Calculated properties

compound & symmetry & method & result \\
\hline
Nb$_8$In & I4/mmm & DFT (r2SCAN) & nearest neighbours (Nb–Nb) 2.79 Å; nearest neighbours (Nb–In) 2.93 Å \\
W$_3$Rh & Pm-3m & DFT (PBEsol) & lowest optical phonon at the zone centre (negative if imaginary) 134.4 cm⁻¹ \\
C28H22CuF12N8OP2 & C2 & r2SCAN + spin-orbit coupling & orbital moments (spins along [−0.79 0 1], Cu) 0.010 μB; orbital moments (spins along [0.23 0 1], Cu) 0.035 μB \\
ZrAsSe & Immm & DFT (r2SCAN) & nearest neighbours (As–As) 2.49 Å; nearest neighbours (Zr–Se) 2.74 Å \\